GFN1-xTB (tight binding) run on GeSi3 (P3m1) finished: conventional cell volume = 90.23 Å³, number of atoms in the cell = 4
HSE06 run on Al₂Ga₂InSb₅ (Cm, monoclinic) finished: conventional cell volume (20 atoms) = 604.7 Å³, volume per atom = 30.23 Å³
MACE-MPA-0 (machine-learned potential) run on KBi2 (Fd-3m) finished: volume of the conventional unit cell = 883.9 Å³, number of atoms in the cell = 24
HISS run on BiO₆SbZn₂ (R3̄, rhombohedral) finished: unit cell volume (hexagonal axes) = 385.8 Å³, number of atoms in the cell = 30, volume per atom = 12.86 Å³
PET-MAD-S 1.6 (machine-learned potential) run on GeSiTi₂ (Pmmm, orthorhombic) finished: unit cell volume = 60.60 Å³, number of formula units Z = 1, volume per atom = 15.15 Å³
HSE06 run on Al₄Cu₄S₄SeTe₃ (Pm, monoclinic) finished: volume of the unit cell = 357.2 Å³, number of atoms in the cell = 16
r2SCAN run on Mg4Pt3H2 (I4/mmm) finished: unit-cell volume = 235.1 Å³, number of formula units Z = 2
EAM (force field) run on Mo₂Pt₂Ta₃Ti (I4mm, tetragonal) finished: volume of the unit cell (Z = 2) = 270.8 Å³
PBEsol run on Br₄Cl₂RuTl₂ (C2/m, monoclinic) finished: volume of the conventional unit cell = 485.2 Å³, number of formula units Z = 2, volume per atom = 26.96 Å³
r2SCAN run on rock-salt GaN (Fm-3m) finished: unit cell volume = 75.60 Å³, number of formula units Z = 4
MS2 run on TiSi (P4/mmm) finished: volume of the conventional unit cell (Z = 1) = 28.84 Å³
SevenNet-l3i5 (machine-learned potential) run on Mn (Pm3̄n, cubic) finished: volume of the conventional unit cell = 88.48 Å³, number of atoms in the cell = 8, volume per atom = 11.06 Å³